First-principles data

compound, space group, functional, result
BaPd2In, Pmmn, r2SCAN, abs(CQ) for Pd 148 MHz; highest Pd NQR frequency 44.1 MHz; main component Vzz of the EFG tensor at In 13.9 ×10²¹ V/m²; asymmetry parameter of the electric field gradient at In 0.27; abs(CQ) for In 259 MHz; highest In NQR frequency 42.9 MHz
Mg2CoWO6, P21/c, r²SCAN+U, abs(CQ) for Co 88.8 MHz; highest Co NQR frequency 17.9 MHz; main component Vzz of the EFG tensor at W -8.08 ×10²¹ V/m²; asymmetry parameter of the electric field gradient at W 0.68
InAlCr2O6, R3, r²SCAN+U, abs(CQ) for Al 2.03 MHz; highest Al NQR frequency 0.609 MHz
La2Pd4GaP3, P-4m2, r2SCAN, abs(CQ) for Ga 35.8 MHz; highest Ga NQR frequency 17.9 MHz
Ba2ZnF8, C2/m, r2SCAN, abs(CQ) for Zn 6.03 MHz; highest Zn NQR frequency 1.62 MHz
ScTi2GaN, P4/mmm, r2SCAN, abs(CQ) for Ti 63.1 MHz; highest Ti NQR frequency 13.4 MHz; main component Vzz of the EFG tensor at Ga 1.18 ×10²¹ V/m²; asymmetry parameter of the electric field gradient at Ga 0.14; abs(CQ) for Ga 4.87 MHz; highest Ga NQR frequency 2.44 MHz
Fr2Pb2Ge2O7, P-3m1, r2SCAN, abs(CQ) for Ge 38.2 MHz; highest Ge NQR frequency 6.37 MHz
YRhSb, Pnma, r2SCAN, abs(CQ) for Sb 104 MHz; highest Sb NQR frequency 31.0 MHz
MgCrTiS4, Imma, r2SCAN, abs(CQ) for Cr 2.96 MHz; highest Cr NQR frequency 1.52 MHz; main component Vzz of the EFG tensor at Ti -6.28 ×10²¹ V/m²; asymmetry parameter of the electric field gradient at Ti 0.40; abs(CQ) for Ti 37.5 MHz; highest Ti NQR frequency 7.91 MHz
BaSrGa2, P4/mmm, r2SCAN, abs(CQ) for Sr 27.7 MHz; highest Sr NQR frequency 4.62 MHz; main component Vzz of the EFG tensor at Ga -1.36 ×10²¹ V/m²; asymmetry parameter of the electric field gradient at Ga 0.00; abs(CQ) for Ga 5.60 MHz; highest Ga NQR frequency 2.80 MHz
Ti3Ta2Ge3, P63/mcm, r2SCAN, abs(CQ) for Ta 1243 MHz; highest Ta NQR frequency 266 MHz; main component Vzz of the EFG tensor at Ge 6.33 ×10²¹ V/m²; asymmetry parameter of the electric field gradient at Ge 0.82; abs(CQ) for Ge 30.0 MHz; highest Ge NQR frequency 4.71 MHz
Ba3Mg4Zn4, I-43m, r2SCAN, abs(CQ) for Mg 2.16 MHz; highest Mg NQR frequency 0.649 MHz; main component Vzz of the EFG tensor at Zn -3.59 ×10²¹ V/m²; asymmetry parameter of the electric field gradient at Zn 0.00; abs(CQ) for Zn 10.6 MHz; highest Zn NQR frequency 3.18 MHz
CsEuBrCl2, P4/mbm, r²SCAN+rVV10, abs(CQ) for Eu 155 MHz; highest Eu NQR frequency 46.5 MHz; main component Vzz of the EFG tensor at Br 4.87 ×10²¹ V/m²; asymmetry parameter of the electric field gradient at Br 0.00; abs(CQ) for Br 36.3 MHz; highest Br NQR frequency 18.2 MHz
C14H24CuN2O10S4, P-1, r²SCAN+rVV10, abs(CQ) for Cu 62.6 MHz; highest Cu NQR frequency 31.4 MHz
YAg2Zn3, P6/mmm, r2SCAN, abs(CQ) for Zn 9.27 MHz; highest Zn NQR frequency 2.59 MHz
NaPuO(AsO4), C2/c, r²SCAN+U, abs(CQ) for As 10.4 MHz; highest As NQR frequency 5.52 MHz